## monoclinic OsPS (P21/c), electrons as charge carriers
r²SCAN with spin–orbit coupling results
remark: The undoped crystal's own electrons and holes change the coefficient by 10 μV/K or more up to 10¹⁹ per cm³ at 900 K, and the second set's often at heavier doping and lower temperature too. Those values hang on the gap, and on giving electrons and holes the same relaxation time. r2SCAN usually makes a gap too narrow. HSE06 gives these bands a gap of 1.56 eV
highest power factor over relaxation time (300 K): 9.1 ×10¹⁰ W/(m K² s)
highest power factor over relaxation time (600 K): 27 ×10¹⁰ W/(m K² s)
highest power factor over relaxation time (900 K): 42 ×10¹⁰ W/(m K² s)

## Cu2GeO3 (Imm2), holes
HSE06 with spin–orbit coupling results
highest power factor over relaxation time (300 K): 8.6 ×10¹⁰ W/(m K² s)
highest power factor over relaxation time (600 K): 21 ×10¹⁰ W/(m K² s)
highest power factor over relaxation time (900 K): 25 ×10¹⁰ W/(m K² s)

## monoclinic NbLi5O5 (C2/m), electrons as charge carriers
HSE06 with spin–orbit coupling results
highest power factor over relaxation time (300 K): 17 ×10¹⁰ W/(m K² s)
highest power factor over relaxation time (600 K): 43 ×10¹⁰ W/(m K² s)
highest power factor over relaxation time (900 K): 65 ×10¹⁰ W/(m K² s)

## TlHCO2 (Pnna), electrons
r²SCAN with spin–orbit coupling results
highest power factor over relaxation time (with a coefficient of at least 100 microvolt per K, 300 K): 6.2 ×10¹⁰ W/(m K² s)